Computed values

Au3 Mg2 Y1 (space group P-3m1, #164)
functional: r²SCAN
cell volume V: 236.2 Å³
number of atoms in the cell: 12
volume per atom: 19.68 Å³

O6 Pb1 V2 (space group C2/m, #12)
functional: HSE
volume of the unit cell (Z = 2): 297.5 Å³

Ga2 Sb1 Se1 (space group P4/mmm, #123)
functional: MACE-MPA-0 (machine-learned potential)
cell volume (4 atoms): 89.90 Å³
volume per atom: 22.47 Å³

orthorhombic Co2Si
functional: PET-OMat-S (machine-learned potential)
unit-cell volume: 127.8 Å³
number of atoms in the cell: 12